DFT results

r²SCAN+SOC run on barium gold phosphide BaAu2P4 [Fddd, orthorhombic], hole carriers (remark: The undoped crystal's own electrons and holes change the coefficient by 10 μV/K or more up to 10¹⁸ per cm³ at 600 K and up to 10¹⁹ at 900 K, and the second set's often at heavier doping and lower temperature too. Those values hang on the gap, and on giving electrons and holes the same relaxation time. r2SCAN usually makes a gap too narrow. HSE06 gives these bands a gap of 0.74 eV) finished: maximum S²σ/τ at 300 K = 18 ×10¹⁰ W/(m K² s), maximum S²σ/τ at 600 K = 35 ×10¹⁰ W/(m K² s), maximum S²σ/τ at 900 K = 50 ×10¹⁰ W/(m K² s)
r²SCAN+SOC run on Cu2CdSiTeSe3 [Cm], holes (remark: The undoped crystal's own electrons and holes change the coefficient by 10 μV/K or more up to 10¹⁸ per cm³ at 600 K and up to 10¹⁹ at 900 K, and the second set's often at heavier doping and lower temperature too. Those values, of which some even have their sign reversed, hang on the gap, and on giving electrons and holes the same relaxation time. r2SCAN usually makes a gap too narrow. HSE06 gives these bands a gap of 1.28 eV) finished: max. power factor/τ (Seebeck magnitude ≥ 100 μV/K, T = 300 K) = 13 ×10¹⁰ W/(m K² s)
r²SCAN+SOC run on diopside (CaMgO6Si2), electron transport finished: maximum S²σ/τ at 300 K = 2.8 ×10¹⁰ W/(m K² s), maximum S²σ/τ at 600 K = 7.8 ×10¹⁰ W/(m K² s), maximum S²σ/τ at 900 K = 14 ×10¹⁰ W/(m K² s)
HSE06+SOC run on magnesium gallium aluminum selenide MgGaAlSe4 [I-4, tetragonal], electron transport finished: max. power factor/τ (Seebeck magnitude ≥ 100 μV/K, T = 300 K) = 2.0 ×10¹⁰ W/(m K² s), max. power factor/τ (Seebeck magnitude ≥ 100 μV/K, T = 600 K) = 5.8 ×10¹⁰ W/(m K² s)
HSE06+SOC run on cadmium zinc telluride CdZnTe2 [Cm, monoclinic], hole carriers finished: maximum S²σ/τ at 300 K = 5.6 ×10¹⁰ W/(m K² s), maximum S²σ/τ at 600 K = 16 ×10¹⁰ W/(m K² s), maximum S²σ/τ at 900 K = 30 ×10¹⁰ W/(m K² s)
r²SCAN+SOC run on SrCa2N2 [P-3m1], electrons finished: maximum S²σ/τ at 300 K = 21 ×10¹⁰ W/(m K² s), maximum S²σ/τ at 600 K = 52 ×10¹⁰ W/(m K² s), maximum S²σ/τ at 900 K = 76 ×10¹⁰ W/(m K² s)
r²SCAN+SOC run on sodium gallium germanide Na5GaGe2 [P21/m, monoclinic], electron transport (remark: The undoped crystal's own electrons and holes change the coefficient by 10 μV/K or more up to 10¹⁸ per cm³ at 600 K and up to 10¹⁹ at 900 K, and the second set's often at heavier doping and lower temperature too. Those values hang on the gap, and on giving electrons and holes the same relaxation time. r2SCAN usually makes a gap too narrow. HSE06 gives these bands a gap of 0.38 eV) finished: max. power factor/τ (Seebeck magnitude ≥ 100 μV/K, T = 300 K) = 1.6 ×10¹⁰ W/(m K² s)
HSE06+SOC run on Ba2OSe [P4/nmm, tetragonal], hole carriers finished: maximum S²σ/τ at 300 K = 14 ×10¹⁰ W/(m K² s), maximum S²σ/τ at 600 K = 35 ×10¹⁰ W/(m K² s), maximum S²σ/τ at 900 K = 52 ×10¹⁰ W/(m K² s)
r²SCAN+SOC run on strontium cadmium arsenide Sr2CdAs2 [Cmc21, orthorhombic], electron transport finished: max. power factor/τ (Seebeck magnitude ≥ 100 μV/K, T = 300 K) = 1.4 ×10¹⁰ W/(m K² s), max. power factor/τ (Seebeck magnitude ≥ 100 μV/K, T = 600 K) = 3.9 ×10¹⁰ W/(m K² s), max. power factor/τ (Seebeck magnitude ≥ 100 μV/K, T = 900 K) = 11 ×10¹⁰ W/(m K² s)
r²SCAN+SOC run on nickel palladium sulfide NiPd3S4 [P42/m, tetragonal], hole carriers (remark: The undoped crystal's own electrons and holes change the coefficient by 10 μV/K or more up to 10¹⁸ per cm³ at 300 K, up to 10²⁰ at 600 K and up to 10²¹ at 900 K, and the second set's often at heavier doping and lower temperature too. Those values, of which some even have their sign reversed, hang on the gap, and on giving electrons and holes the same relaxation time. r2SCAN usually makes a gap too narrow. HSE06 gives these bands a gap of 1.06 eV) finished: maximum S²σ/τ at 300 K = 12 ×10¹⁰ W/(m K² s), maximum S²σ/τ at 600 K = 17 ×10¹⁰ W/(m K² s), maximum S²σ/τ at 900 K = 12 ×10¹⁰ W/(m K² s)
r²SCAN+SOC run on O6S2Sn [P21/c, monoclinic], hole carriers finished: maximum S²σ/τ at 300 K = 6.6 ×10¹⁰ W/(m K² s), maximum S²σ/τ at 600 K = 14 ×10¹⁰ W/(m K² s), maximum S²σ/τ at 900 K = 18 ×10¹⁰ W/(m K² s)
r²SCAN+SOC run on AlH4KO14P4 [P-1, triclinic], electron transport finished: maximum S²σ/τ at 300 K = 3.0 ×10¹⁰ W/(m K² s), maximum S²σ/τ at 600 K = 8.4 ×10¹⁰ W/(m K² s), maximum S²σ/τ at 900 K = 15 ×10¹⁰ W/(m K² s)